According to r2SCAN, La7Ni16 (space group I-42m, No. 121) has a 5d orbital population per La atom (occupied states) of 2.5, a barycentre of the filled part of the La 5d band referenced to the Fermi energy of -2.76 eV, a 4f orbital population per La atom (occupied states) of 0.3, a barycentre of the filled part of the La 4f band referenced to the Fermi energy of -1.90 eV, a 3d orbital population per Ni atom (occupied states) of 8.9 and a barycentre of the filled part of the Ni 3d band referenced to the Fermi energy of -1.87 eV.

At the r2SCAN level, NaSr2TcH6 (space group Fm-3m, No. 225) shows a 4d orbital population per Tc atom (occupied states) of 6.8, an occupied Tc 4d band center relative to the valence band maximum of -0.82 eV, a 1s orbital population per H atom (occupied states) of 1.4 and an occupied H 1s band center relative to the valence band maximum of -3.90 eV.

At the r²SCAN+rVV10 level, AuAsSe (space group Cm, No. 8) shows a 5d orbital population per Au atom (occupied states) of 9.4, a barycentre of the filled part of the Au 5d band referenced to the Fermi energy of -5.08 eV, a 4s orbital population per As atom (occupied states) of 1.8, a barycentre of the filled part of the As 4s band referenced to the Fermi energy of -10.94 eV, a 4p orbital population per As atom (occupied states) of 3.3 and a barycentre of the filled part of the As 4p band referenced to the Fermi energy of -3.84 eV.

According to r2SCAN, Gd(SeO4)Cl (space group C2/m) has a 5d orbital population per Gd atom (occupied states) of 1.1, an occupied Gd 5d band center relative to the valence band maximum of -3.59 eV, a 4f orbital population per Gd atom (occupied states) of 7.1, an occupied Gd 4f band center relative to the valence band maximum of -3.39 eV, a 4p orbital population per Se atom (occupied states) of 1.4 and an occupied Se 4p band center relative to the valence band maximum of -6.60 eV.